Calculated properties

formula  space group  case  method  remark  result
orthorhombic zinc vanadium nitride Zn₂VN₃  Cmc2₁, no. 36  Zn-on-N antisite defect (Zn_N), site 4a: 0 0.35 0.85  r2SCAN with HSE06 band edges  further charges may be stable  unpaired electrons (charge +3) 0.00; unpaired electrons (charge +2) 1; unpaired electrons (charge +1) 2
orthorhombic magnesium aluminum sulfide MgAl₂S₄  Pnma, no. 62  native S interstitial (Sᵢ)  r2SCAN with HSE06 band edges  -  unpaired electrons (charge +2) 0.00; unpaired electrons (charge +1) 1; unpaired electrons (charge 0) 0.00; unpaired electrons (charge -2) 0.00
monoclinic calcium lanthanum niobium oxide Ca₂LaNbO₆  Pc, no. 7  Mg substitutional on La (MgLa)  r2SCAN with HSE06 band edges  -  unpaired electrons (charge +1) 0.00; unpaired electrons (charge 0) 1; unpaired electrons (charge -1) 0.00
Mg3P2  Ia-3  P vacancy, site 8a at 0 0 0  r2SCAN with HSE06 band edges  -  unpaired electrons (charge +3) 0.00; unpaired electrons (charge +2) 1; unpaired electrons (charge +1) 0.00; unpaired electrons (charge 0) 1
monoclinic AgMoO₆P  P2₁/c, no. 14  Sr substitutional on Ag (SrAg), on the 4e position, fractional coordinates 0.08, 0.21, 0.13  r2SCAN with HSE06 band edges  further charges may be stable  unpaired electrons (charge +1) 0.00; unpaired electrons (charge 0) 1
inverse spinel O₄SnZn₂  Imma, no. 74  Co substitutional on Sn (CoSn)  r2SCAN with HSE06 band edges  -  unpaired electrons (charge +1) 2; unpaired electrons (charge 0) 1; unpaired electrons (charge -1) 0.00
Ca2BiVO6  Cmc21  Mo on V's site  r2SCAN with HSE06 band edges  -  unpaired electrons (charge +1) 0.00; unpaired electrons (charge 0) 1
K2NiF4-type Ca₂O₄Si  -  N substitutional on O (NO), 4c position, (x, y, z) = (0, 0.5, 0)  r2SCAN with HSE06 band edges  -  unpaired electrons (charge +1) 2; unpaired electrons (charge 0) 1; unpaired electrons (charge -1) 0.00
Ag2HgI4  P-42m  Hg vacancy  r2SCAN+rVV10 with HSE06 band edges  further charges may be stable  unpaired electrons (charge 0) 0.00; unpaired electrons (charge -1) 1; unpaired electrons (charge -2) 0.00
wolframite-type MgWO4  P2/c  O vacancy, site 4g at 0.28 0.39 0.06  r2SCAN with HSE06 band edges  further charges may be stable  unpaired electrons (charge +2) 0.00; unpaired electrons (charge +1) 1; unpaired electrons (charge 0) 0.00
marcasite-type P₂Ru  -  Si substitutional on P (SiP)  r2SCAN with HSE06 band edges  further charges may be stable  unpaired electrons (charge 0) 1; unpaired electrons (charge -1) 0.00
monoclinic O₂Te  C2/c, no. 15  Cr substitutional on Te (CrTe)  r2SCAN+rVV10 with HSE06 band edges  -  unpaired electrons (charge +1) 1; unpaired electrons (charge 0) 2; unpaired electrons (charge -1) 3; unpaired electrons (charge -3) 3
Sr3ZnPtO6  R-3c  Zn vacancy  r2SCAN with HSE06 band edges  further charges may be stable  unpaired electrons (charge 0) 2; unpaired electrons (charge -1) 1; unpaired electrons (charge -2) 0.00
orthorhombic strontium calcium telluride SrCa₂Te₃  Immm, no. 71  Li substitutional on Sr (LiSr)  r2SCAN+rVV10 with HSE06 band edges  further charges may be stable  unpaired electrons (charge 0) 1; unpaired electrons (charge -1) 0.00
monoclinic aluminum vanadium oxide AlV₃O₉  C2/c, no. 15  Si substitutional on Al (Si_Al)  r2SCAN with HSE06 band edges  further charges may be stable  unpaired electrons (charge +1) 0.00; unpaired electrons (charge 0) 1
NASICON-type O₁₂P₃RbZr₂  -  Sc substitutional on Zr (ScZr)  r2SCAN with HSE06 band edges  further charges may be stable  unpaired electrons (charge 0) 1; unpaired electrons (charge -1) 0.00
tetragonal AgInS₂  -  Ag-on-In antisite defect (AgIn)  r2SCAN with HSE06 band edges  further charges may be stable  unpaired electrons (charge +1) 1; unpaired electrons (charge -1) 1; unpaired electrons (charge -2) 0.00
Mg6GeO8  Fm-3m  Mg on Ge's site  r2SCAN with HSE06 band edges  further charges may be stable  unpaired electrons (charge -1) 1; unpaired electrons (charge -2) 0.00
breyite (CaO₃Si)  P1̄, no. 2  La substitutional on Ca (LaCa), atomic position 2i: 0.41, 0.77, 0.35  r2SCAN with HSE06 band edges  further charges may be stable  unpaired electrons (charge +1) 0.00; unpaired electrons (charge 0) 1
stannite Ag2CdGeSe4  I-42m  Se vacancy  r2SCAN+rVV10 with HSE06 band edges  -  unpaired electrons (charge +2) 0.00; unpaired electrons (charge 0) 0.00; unpaired electrons (charge -1) 1
rhombohedral scandium gallium oxide Sc₃GaO₆  R3̄, no. 148  Mg substitutional on Ga (MgGa), site 3b, x/a = 0, y/b = 0, z/c = 0.5  r2SCAN with HSE06 band edges  further charges may be stable  unpaired electrons (charge 0) 1; unpaired electrons (charge -1) 0.00
orthorhombic strontium magnesium antimonide Sr₂MgSb₂  Cmc2₁, no. 36  Sb monovacancy (VSb), site 4a: 0 0.44 0.79  r2SCAN+rVV10 with HSE06 band edges  -  unpaired electrons (charge +2) 1; unpaired electrons (charge +1) 0.00; unpaired electrons (charge 0) 1
tetragonal titanium iron platinum antimonide Ti₂FePtSb₂  I4̄2d, no. 122  Ge substitutional on Sb (GeSb)  r2SCAN with HSE06 band edges  -  unpaired electrons (charge 0) 1; unpaired electrons (charge -1) 0.00
2H-S₂W  -  B substitutional on W (BW)  r2SCAN+rVV10 with HSE06 band edges  further charges may be stable  unpaired electrons (charge 0) 1; unpaired electrons (charge -1) 2
hexagonal AsBa₂Li₂Sb  P6̄m2, no. 187  As monovacancy (VAs)  r2SCAN+rVV10 with HSE06 band edges  -  unpaired electrons (charge +2) 1; unpaired electrons (charge +1) 0.00; unpaired electrons (charge 0) 1
Rb3Tl2I5  C2/m  interstitial I  r2SCAN+rVV10 with HSE06 band edges  -  unpaired electrons (charge +1) 0.00; unpaired electrons (charge 0) 1; unpaired electrons (charge -1) 0.00
rhombohedral magnesium vanadium oxide Mg₃V₂O₈  R3̄m, no. 166  Cl substitutional on O (Cl_O), Wyckoff position 18h (0.15, 0.85, 0.58)  r2SCAN with HSE06 band edges  -  unpaired electrons (charge +1) 0.00; unpaired electrons (charge 0) 1
Cu2MgSnTe4  I-4  Mg on Sn's site  r2SCAN+rVV10 with HSE06 band edges  further charges may be stable  unpaired electrons (charge -1) 1; unpaired electrons (charge -2) 0.00
rhombohedral BaC₄Mg₃O₁₂  R32, no. 155  O monovacancy (VO), crystallographic site 18f, atomic coordinates (0.01, 0.22, 0.2)  r2SCAN with HSE06 band edges  further charges may be stable  unpaired electrons (charge +2) 0.00; unpaired electrons (charge 0) 0.00; unpaired electrons (charge -1) 1
orthorhombic ordered BaSe₀.₂₅S₀.₇₅  Cmmm, no. 65  vanadium substitutional on Ba, crystallographic position 4j, x/a = 0, y/b = 0.25, z/c = 0.5  r2SCAN+rVV10 with HSE06 band edges  -  unpaired electrons (charge +3) 0.00; unpaired electrons (charge +2) 1; unpaired electrons (charge +1) 2; unpaired electrons (charge 0) 3
M-type LuO₄Ta  C2/c, no. 15  native Ta interstitial (Taᵢ)  r2SCAN with HSE06 band edges  -  unpaired electrons (charge +5) 0.00; unpaired electrons (charge +3) 0.00; unpaired electrons (charge +2) 1; unpaired electrons (charge +1) 0.00; unpaired electrons (charge 0) 1; unpaired electrons (charge -1) 0.00
monoclinic C₂H₁₀As₂N₂O₄  C2/c, no. 15  Cl substitutional on O (ClO), crystallographic site 8f, atomic coordinates (0.2, 0.1, 0.2)  r2SCAN+rVV10 with HSE06 band edges  -  unpaired electrons (charge +1) 0.00; unpaired electrons (charge 0) 1; unpaired electrons (charge -1) 0.00